Calculations on Mo2ReS3Se3 (space group Cm) with r²SCAN+D3(BJ) yield a volume of the unit cell of 347.6 Å³ and a number of formula units Z of 2. Calculations on Ti3SnO8 (space group P2/m) with B3LYP yield a volume of the unit cell (12 atoms) of 145.6 Å³ and a volume per atom of 12.13 Å³. With PET-OMat-S (machine-learned potential), we obtain for SnSc2S4 (space group C2/m, monoclinic) a volume of the unit cell of 332.8 Å³ and a number of formula units Z of 2. Calculations on MnV3B2 (space group Amm2, orthorhombic) with r²SCAN yield a volume of the unit cell of 123.8 Å³ and a number of atoms in the cell of 12. Calculations on alpha-arsenic(III) telluride with r²SCAN+rVV10 yield a volume of the unit cell of 585.8 Å³ and a number of formula units Z of 4. With r²SCAN, we obtain for TlCs4As3 (space group Pmm2, orthorhombic) a volume of the unit cell (8 atoms) of 336.6 Å³ and a volume per atom of 42.07 Å³. Calculations on HgGaO2 (space group C2/m) with r²SCANh yield a volume of the unit cell of 246.1 Å³ and a number of atoms in the cell of 16. With r²SCAN+SOC, we obtain for VLiCsKTe4 (space group I-4, tetragonal) a volume of the unit cell (Z = 2) of 631.3 Å³. Calculations on Ga4In3PAs6 (space group Cm, monoclinic) with HSE yield a volume of the unit cell of 694.9 Å³, a number of formula units Z of 2 and a volume per atom of 24.82 Å³. With PET-OMat-S (machine-learned potential), we obtain for Cs2Rb2Au7Sn2 (space group R3m) a volume of the unit cell (hexagonal axes) of 1265 Å³ and a number of formula units Z of 3. Calculations on TiF4 (titanium(IV) fluoride) (space group Fdd2, orthorhombic) with r²SCAN+rVV10 yield a volume of the unit cell (Z = 8) of 485.2 Å³ and a volume per atom of 12.13 Å³. Calculations on SrHfO3 (strontium hafnium oxide) (space group R3m, rhombohedral) with GGA-PBEsol yield a volume of the unit cell (hexagonal axes, Z = 3) of 208.0 Å³ and a volume per atom of 13.87 Å³. Calculations on AuPd2Te3Se3 (space group P31m, trigonal) with r²SCAN+rVV10 yield a volume of the unit cell of 201.0 Å³ and a number of formula units Z of 1. With PET-MAD-S 1.6 (machine-learned potential), we obtain for Cs2Te (dicesium telluride) (space group P6_3/mmc, hexagonal) a volume of the unit cell of 284.5 Å³ and a number of formula units Z of 2. Calculations on Hg2Mg2SeTe3 (space group Cm, monoclinic) with GGA-PBEsol yield a volume of the unit cell of 518.1 Å³ and a number of formula units Z of 2. Calculations on CrTiC2 (space group P6_3/mmc, hexagonal) with r²SCAN yield a volume of the unit cell of 72.80 Å³ and a number of formula units Z of 2.